DFT results

HSE06 with spin-orbit coupling predicts that NaBaBiTe in P21/m has a band gap by HSE06 with spin-orbit coupling of 0.25 eV and a topological band gap by HSE06 of 0.25 eV.
HSE06 with spin-orbit coupling gives RbAuPo in P63/mmc a band gap by HSE06 with spin-orbit coupling of 0.71 eV.
HSE06 with spin-orbit coupling predicts that Ru2TiGe in No. 225 has a band gap by HSE06 with spin-orbit coupling of 0.68 eV and an inversion energy by HSE06 (negative if inverted) of 0.91 eV.